DFT results

r2SCAN+rVV10 shifted to the HSE06 gap predicts that C$_{7}$H$_{6}$ClNO$_{5}$ (space group P2$_{1}$) has a static refractive index n(0) of 1.76, an ion-clamped dielectric constant of 3.09, a refractive index at a wavelength of 589 nm of 1.80, a birefringence Δn at long wavelengths of 0.457, a Δn(589 nm) of 0.500 and a constringence of 26.
r2SCAN+rVV10 shifted to the HSE06 gap predicts that Rb$_{2}$CuIrCl$_{6}$ (space group P-3m1) has a static refractive index n(0) of 1.89, an ion-clamped dielectric constant of 3.56, a refractive index at a wavelength of 589 nm of 1.96, a birefringence Δn at long wavelengths of 0.106, a Δn(589 nm) of 0.176 and an absorption threshold for vertical transitions at α = 1 μm⁻¹ of 2.72 eV.
r2SCAN+rVV10 shifted to the HSE06 gap gives Rb$_{2}$UGeTe$_{4}$ (space group P2/m) a static refractive index n(0) of 2.75, an ion-clamped dielectric constant of 7.58, a refractive index at a wavelength of 589 nm of 3.32, a birefringence Δn at long wavelengths of 0.394, a Δn(589 nm) of 0.989 and an absorption threshold for vertical transitions at α = 1 μm⁻¹ of 1.92 eV.
r2SCAN+rVV10 shifted to the HSE06 gap gives In$_{6}$SnTe$_{10}$ (space group C2) a static refractive index n(0) of 3.05, an ion-clamped dielectric constant of 9.27, a refractive index at a wavelength of 589 nm of 3.72, a birefringence Δn at long wavelengths of 0.038, a Δn(589 nm) of 0.042 and an absorption threshold for vertical transitions at α = 1 μm⁻¹ of 1.76 eV.